formula; space group; functional; cell volume [Å³]; number of formula units Z
Rb3NaNi2F8; P-3m1; PBE+U; 255.6; 1